DFT results

- P63/mmc Ti2AlN(0001) on F-43m CdS(110): r2SCAN+rVV10 shortest film–substrate distance 2.37 angstrom, interfacial dipole 0.26 eV
- Fm-3m Al(111) on C2/c SrGeO3(10-1): r2SCAN+rVV10 shortest film–substrate distance 1.82 angstrom, interfacial dipole 0.85 eV
- fcc Al(111)/zinc-blende ZnTe(110) interface: r2SCAN+rVV10 shortest film–substrate distance 2.55 angstrom, interfacial dipole -0.286 eV
- orthorhombic PtSi(100)/wurtz-stannite Cu₂ZnSiS₄(010) interface: r2SCAN+rVV10 shortest film–substrate distance 2.22 angstrom, interfacial dipole 0.15 eV
- cubic C(111)/fergusonite PrNbO₄(010) interface: r2SCAN+rVV10 shortest film–substrate distance 1.42 angstrom
- orthorhombic CuTe(001)/α-B₆O(101̄1) interface: r2SCAN+rVV10 shortest film–substrate distance 2.26 angstrom, interfacial dipole -0.782 eV
- hexagonal Ti(0001)/cuprite Cu₂O(111) interface: r2SCAN+rVV10 shortest film–substrate distance 1.91 angstrom, interfacial dipole 0.124 eV
- hexagonal C(0001)/tetragonal GeO₂(100) interface: r2SCAN+rVV10 shortest film–substrate distance 3.17 angstrom, interfacial dipole -1.51 eV
- tetragonal V₅Si₃(100)/tetragonal SnO₂(100) interface: r2SCAN+rVV10 shortest film–substrate distance 1.79 angstrom, interfacial dipole -2.33 eV
- hexagonal Cr₂AlC(0001)/tetragonal PbTiO₃(100) interface: r2SCAN+rVV10 shortest film–substrate distance 1.96 angstrom, interfacial dipole 1.17 eV
- monoclinic TaSe₃(001)/tetragonal SrMoO₄(101) interface: r2SCAN+rVV10 shortest film–substrate distance 3.09 angstrom, interfacial dipole 0.41 eV
- tetragonal Zr₃Te(100)/cubic SrZrO₃(100) interface: r2SCAN+rVV10 shortest film–substrate distance 2.19 angstrom, interfacial dipole 1.42 eV
- monoclinic TaSb₂(201̄)/orthorhombic FeP₂(010) interface: r2SCAN+rVV10 shortest film–substrate distance 2.48 angstrom, interfacial dipole -0.29 eV
- Immm V3B4(001) on P4/mmm FePt(001): r2SCAN+rVV10 shortest film–substrate distance 2.30 angstrom
- rhombohedral KPrO₂(101̄4)/cubic Cu₃VS₄(100) interface: r2SCAN+rVV10 shortest film–substrate distance 1.82 angstrom
- Fm-3m Pt(100) on Cmcm AgCuS(010): r2SCAN+rVV10 shortest film–substrate distance 2.28 angstrom, interfacial dipole 0.456 eV
- P3221 SiO2(10-10) on P63/mmc WS2(0001): r2SCAN+rVV10 shortest film–substrate distance 2.45 angstrom
- I41/amd Sn(101) on P63/mmc ScAl3C3(0001): r2SCAN+rVV10 shortest film–substrate distance 2.41 angstrom, interfacial dipole 2.36 eV
- cubic FeCo(110)/tetragonal BaS₃(100) interface: r2SCAN+rVV10 shortest film–substrate distance 2.16 angstrom, interfacial dipole -0.527 eV
- fcc Ag(100)/rhombohedral NaHoS₂(101̄4) interface: r2SCAN+rVV10 shortest film–substrate distance 2.72 angstrom, interfacial dipole 0.970 eV
- cubic Cu₃TaS₄(100)/α-Bi₂Ti₄O₁₁(100) interface: r2SCAN+rVV10 shortest film–substrate distance 1.87 angstrom
- cubic Ir(110)/cubic Si(111) interface, fit 4: r2SCAN+rVV10 shortest film–substrate distance 2.32 angstrom, interfacial dipole 0.443 eV
- cubic ZnGa₂O₄(100)/orthorhombic SiSe₂(010) interface: r2SCAN+rVV10 shortest film–substrate distance 1.66 angstrom
- rhombohedral Bi(011̄2)/cubic BaZrO₃(100) interface: r2SCAN+rVV10 shortest film–substrate distance 3.16 angstrom, interfacial dipole 0.243 eV
- cubic AuZn(110)/trigonal BiPO₄(101̄0) interface: r2SCAN+rVV10 shortest film–substrate distance 1.89 angstrom
- P63/mmc Mg(0001) on P42/ncm AuI(001): r2SCAN+rVV10 shortest film–substrate distance 3.28 angstrom, interfacial dipole -0.14 eV
- AlB2-type ThNi₂(101̄1)/cubic GaN(110) interface: r2SCAN+rVV10 shortest film–substrate distance 1.94 angstrom, interfacial dipole -1.27 eV
- cubic NbC(100)/hexagonal InGaO₃(101̄0) interface: r2SCAN+rVV10 shortest film–substrate distance 2.24 angstrom, interfacial dipole -0.61 eV
- orthorhombic Pd₃S(001)/rhombohedral CuRhO₂(101̄4) interface: r2SCAN+rVV10 shortest film–substrate distance 1.61 angstrom
- tetragonal TiGa₃(001)/orthorhombic K₂Se₃(010) interface: r2SCAN+rVV10 shortest film–substrate distance 2.41 angstrom, interfacial dipole 0.24 eV
- orthorhombic ScGe(010)/hexagonal WS₂(0001) interface: r2SCAN+rVV10 shortest film–substrate distance 2.75 angstrom, interfacial dipole -1.50 eV
- body-centered tetragonal In(101)/tetragonal PbTiO₃(100) interface: r2SCAN+rVV10 shortest film–substrate distance 2.44 angstrom, interfacial dipole 0.34 eV